DFT results

Crystal & Space group & Case & Theory & Remark & Result \\
\hline
HfAs$_2$O$_7$ & P2$_1$/c, No. 14 & N$_{\mathrm{O}}$, site 4e at 0.46 0.07 0.36 & HSE06 & further charges may be stable & (+2/+3) level relative to the valence band maximum 1.42 eV; (+2/+3) level's depth below the conduction band minimum 4.83 eV; (+1/+2) level relative to the valence band maximum 1.95 eV; (+1/+2) level's depth below the conduction band minimum 4.30 eV; (0/+1) level relative to the valence band maximum 2.14 eV; (0/+1) level's depth below the conduction band minimum 4.10 eV \\
alpha-NaSbS$_2$ & - & Sn$_{\mathrm{Sb}}$ & r²SCAN with HSE06 band edges & further charges may be stable & (−1/0) level relative to the valence band maximum 0.48 eV; (−1/0) level's depth below the conduction band minimum 1.09 eV \\
a-Zr$_{16.67}$Si$_{16.67}$O$_{66.67}$ & - & Fe$_{\mathrm{Si}}$, mean over sites & HSE06 & this method failed its lab check; a learned potential made the glass; the carrier often lies away from the defect & (0/+1) level relative to the valence band maximum 1.03 eV; (0/+1) level's depth below the conduction band minimum 4.54 eV; (−1/+1) level relative to the valence band maximum 1.24 eV; (−1/+1) level's depth below the conduction band minimum 4.33 eV \\
AgCdInS$_3$ & Cm, No. 8 & H$_{\mathrm{i}}$ & HSE06 & - & (0/+1) level relative to the valence band maximum 1.23 eV; (0/+1) level's depth below the conduction band minimum 0.02 eV \\
BaZr2F10 & C2/c & interstitial H & r²SCAN with HSE06 band edges & - & (−1/+1) level relative to the valence band maximum 6.00 eV; (−1/+1) level's depth below the conduction band minimum 2.29 eV \\
PtF$_4$ & Fdd2, No. 43 & Tm$_{\mathrm{Pt}}$ & HSE06 & further charges may be stable; 4f levels left out & (−1/0) level relative to the valence band maximum 0.72 eV; (−1/0) level's depth below the conduction band minimum 2.71 eV \\
Y$_3$O$_4$Br & Cmcm, No. 63 & Y$_{\mathrm{i}}$ & DD-RSH-CAM & - & (+2/+3) level relative to the valence band maximum 5.44 eV; (+2/+3) level's depth below the conduction band minimum 1.75 eV; (+1/+2) level relative to the valence band maximum 5.68 eV; (+1/+2) level's depth below the conduction band minimum 1.51 eV; (0/+1) level relative to the valence band maximum 6.76 eV; (0/+1) level's depth below the conduction band minimum 0.43 eV \\
ferroelectric LiNbO3 & R3c & F on O's site & r²SCAN with HSE06 band edges & further charges may be stable & (0/+1) level relative to the valence band maximum 4.29 eV \\
Lu$_3$Ga$_5$O$_{12}$ & Ia$\bar{3}$d, No. 230 & O$_{\mathrm{i}}$ & r²SCAN with HSE06 band edges & - & (+1/+2) level relative to the valence band maximum 0.17 eV; (+1/+2) level's depth below the conduction band minimum 5.04 eV; (0/+1) level relative to the valence band maximum 1.13 eV; (0/+1) level's depth below the conduction band minimum 4.07 eV; (−2/0) level relative to the valence band maximum 3.32 eV; (−2/0) level's depth below the conduction band minimum 1.88 eV \\
CuGaTeSe & Cc, No. 9 & Cu$_{\mathrm{Ga}}$ & r²SCAN+rVV10 with HSE06 band edges & - & (−1/0) level relative to the valence band maximum 0.08 eV; (−1/0) level's depth below the conduction band minimum 1.28 eV; (−2/−1) level relative to the valence band maximum 0.42 eV; (−2/−1) level's depth below the conduction band minimum 0.94 eV \\
Sn(SO$_3$)$_2$ & P2$_1$/c, No. 14 & Vac$_{\mathrm{O}}$, site 4e at 0.27 0.16 0.21 & DD-RSH-CAM & - & (+1/+2) level relative to the valence band maximum 1.93 eV; (+1/+2) level's depth below the conduction band minimum 4.53 eV; (0/+1) level relative to the valence band maximum 3.28 eV; (0/+1) level's depth below the conduction band minimum 3.18 eV; (−1/0) level relative to the valence band maximum 4.37 eV; (−1/0) level's depth below the conduction band minimum 2.09 eV \\
layered perovskite Ca$_3$Ti$_2$O$_7$ & - & Li$_{\mathrm{Ca}}$, site 8b at 0.19 0.24 0.08 & DD-RSH-CAM & - & (−1/+1) level relative to the valence band maximum 1.87 eV; (−1/+1) level's depth below the conduction band minimum 3.42 eV \\